r2SCAN run on Ti5Ru4Ga (P4/mmm) finished: real part of the dielectric constant at a wavelength of 633 nm = 17, ε″(633 nm) = 32
PBEsol run on CaGa6 (P4/mmm) finished: calculated bandgap energy = 0.00 eV
r2SCAN+rVV10 run on trigonal HfSe2(0001) deposited on α-Bi2Ti4O11(201), lattice match 2 finished: work of separation W_sep = 0.557 J m-2, shortest distance across the interface = 1.96 Å, interface dipole barrier = 0.758 eV
r2SCAN+U run on Ac2MnSnO6 (C2/m) finished: electric field gradient Vzz at Sn = -1.45 ×10²¹ V/m², Sn quadrupolar asymmetry parameter ηQ = 0.43
r2SCAN run on TaO2(OH) (P1) finished: convex hull distance ΔE_hull = 20 meV per atom, cohesive energy (E_coh) = 6.22 eV per atom, ρ = 6.86 g/cm3, energy of formation including the spin-orbit interaction = -2.454 eV per atom
r2SCAN run on Zr5Pt (Cmmm) finished: average Bader volume per Zr atom = 19.8 Å3, average Bader volume per Pt atom = 28.8 Å3
MACE-MPA-0 (machine-learned potential) run on FeCo4Al3 (P4/mmm), on the lattice of FeCo4Ga3 (remark: without LO-TO splitting) finished: highest optical phonon frequency at Γ = 345 1/cm
r2SCAN run on Mo2Ir3Zn (P4/mmm) finished: average Bader charge of Mo = 0.94 e, average Bader charge of Ir = -0.80 e, average Bader charge of Zn = 0.50 e
r2SCAN run on Y2MoCrC3 (Cm) finished: density of electronic states at εF = 0.41 per eV per atom
SevenNet-0 (machine-learned potential) run on GaAl3N3As (Cm), at 6 GPa (remark: without LO-TO splitting) finished: highest optical phonon frequency at Γ = 628 1/cm
r2SCAN run on Sr3Th3UN8 (R-3m) finished: effective hole mass parallel to the ab plane = 1.1 m0, effective mass of holes in the c direction = 4.8 m0
r2SCAN run on Na3UTi2S6 (C2/m) finished: size of the spin moment per uranium atom with spin-orbit interaction included = 1.94 μB, size of the spin moment per titanium atom with spin-orbit interaction included = 1.02 μB
r2SCAN run on Ca2ScHfP4 (P2/m) finished: K0 = 81 GPa
r2SCAN+U run on BaEr2NiO5 (Immm), at 300 K finished: phonon frequency at which cumulative κ_lat reaches 50% of the total = 66 1/cm, phonon frequency at which cumulative κ_lat reaches 90% of the total = 270 1/cm
r2SCAN run on Zr2Ru5InSi2 (P4/mbm) finished: C11 = 320 GPa, C12 = 140 GPa, C13 = 158 GPa, C33 = 334 GPa, C44 = 115 GPa, C66 = 125 GPa
r2SCAN run on AgMnZrS4 (Imma) finished: average Bader charge of Ag = 0.50 e, average Bader charge of Mn = 1.35 e, average Bader charge of Zr = 2.22 e, average Bader charge of S = -1.02 e
r2SCAN run on Ba2MgZn3Sn4 (P-4m2) finished: C11 = 79.4 GPa, C12 = 37.6 GPa, C13 = 27.8 GPa, C33 = 89.8 GPa, C44 = 36.7 GPa, C66 = 31.3 GPa
r2SCAN run on Sc2PSe (R-3m) finished: average Bader volume per Sc atom = 10.9 Å3, average Bader volume per P atom = 27.4 Å3, average Bader volume per Se atom = 29.1 Å3
r2SCAN run on alpha-Ta5Si3 finished: width of the photon-energy range with indefinite permittivity = 0.00 eV, chroma C* = 2, color coordinate L* = 78, colour coordinate a* = 1, CIELAB yellow-blue coordinate b* = 2, smallest principal plasma frequency ħω_p = 2.45 eV
TASK run on In2GaTeSe2 (P3m1) finished: electron band mass = 0.19 m0
HSE06+SOC run on Sb(SeO3)F (P21/m), electrons finished: maximum S²σ/τ at room temperature = 23 ×10¹⁰ W/(m K² s), maximum S²σ/τ at 600 K = 45 ×10¹⁰ W/(m K² s), maximum S²σ/τ at 900 K = 58 ×10¹⁰ W/(m K² s)
r2SCAN run on Y3Ir2PtIn3 (P-62m) finished: L* = 73, a* value = -2, CIE b* = -7, chroma (C*ab) = 8
r2SCAN run on ScCu4Al (F-43m) finished: mean density of states in a window of roughly ±0.2 eV centred on EF = 0.146 states/eV per atom
r2SCAN run on CsLi2BiBr6 (R-3), Ge substituting for Bi, 1 in 4 finished: substitutional energy = 1.63 eV